Computed values

| crystal | symmetry | case | method | remark | result |
|---|---|---|---|---|---|
| Y5Te | P4/mmm, No. 123 | - | DFT-r2SCAN | - | largest spin moment within a sphere 0.35 μB |
| RaAgBr3 | C2/m, No. 12 | - | r2SCAN+rVV10 | - | mean Bader charge (Ag) 0.48 e; mean Bader charge (Ra) 1.61 e; mean Bader charge (Br) -0.69 e |
| Ag3Mn2Cl8 | C2/m, No. 12 | - | DFT-HSE06 | - | computed gap of one spin 4.59 eV |
| orthorhombic TiNiSi | - | - | r2SCAN + SOC | The undoped crystal's own electrons and holes change the coefficient by 10 μV/K or more up to 10²¹ per cm³ at 300 K, up to 10²¹ at 600 K and up to 10²¹ at 900 K, and the second set's often at heavier doping and lower temperature too. Those values, of which some even have their sign reversed, hang on the overlap, and on giving electrons and holes the same relaxation time. HSE06 gives these bands no gap | undoped carriers of each sign (300 K) 2.2e+20 per cm³; undoped carriers of each sign (600 K) 4.4e+20 per cm³; undoped carriers of each sign (900 K) 8.9e+20 per cm³ |
| K3AuSe2 | R-3c, No. 167 | CB electrons | r2SCAN + SOC | - | Seebeck coefficient at 900 K (doping 1e+18 per cm³) -562 μV/K; Seebeck coefficient at 900 K (doping 1e+19 per cm³) -365 μV/K; Seebeck coefficient at 900 K (doping 1e+20 per cm³) -178 μV/K; Seebeck coefficient at 900 K (doping 1e+21 per cm³) -49 μV/K |
| Cr3S4 | P63/m, No. 176 | - | DFT-r2SCAN | - | resistivity times mean free path along worst axis 57.4 ×10⁻¹⁶ Ω m² |
| beta-Tl4CrI6 | - | - | r2SCAN+U+rVV10 | - | electron mass (along a) 3.4 m_e; electron mass (along c) 5.1 m_e; electron mass (along b) 12 m_e |
| ZrCuAuIn | F-43m, No. 216 | - | DFT-r2SCAN | - | computed band gap 0.0 eV |